PdPbF6 (R-3m), neutral H interstitial, 32-atom cell by PBEsol+DMFT => max. long-lived d moment (PM state) 0.886 μ_B, maximum equal-time d-shell moment 1.171 μ_B
YInS2 (R3m) by r2SCAN+rVV10 => Psp 9.5 μC cm⁻², barrier height for polarisation switching, upper bound 29.7 meV per atom, polar double-well depth (upper bound) -18.4 meV per atom, upper bound on the ideal switching field 74.4 MV/cm, nonpolar reference energy per atom above the polar state -18.4 meV per atom
A15 Zr3Au (Pm-3n), (110) surface, ending in half a plane of Au over Zr by r²SCAN => workfunction 3.85 eV
Mn3HgTe4 (P1), +3% uniaxial strain along [010] by mTASK => net magnetization 0.00 Bohr magnetons per atom
Cu15Ta3Nb2S20 (P-42m) by r²SCAN => mean atoms-in-molecules (AIM) charge on Cu 0.48 e, mean atoms-in-molecules (AIM) charge on Ta 1.86 e, mean atoms-in-molecules (AIM) charge on Nb 1.72 e, mean atoms-in-molecules (AIM) charge on S -0.81 e
CsSrF3(100) surface (Pm-3m), terminated by half a plane of CsF, with SrF2 beneath, from the bulk band edges by r²SCAN => surface ionization potential (IP) 7.15 eV
ScNbMnFe (P42/mmc), biaxial ε∥ = +1.5%, (001) plane by GGA-PBEsol => V/N 14.4 Å^3/atom
C (Fd-3m), Ga migration by the interstitial mechanism, diamond-cubic, charge +1 by HSE => energy barrier for migration along [0 1 1] 3.43 eV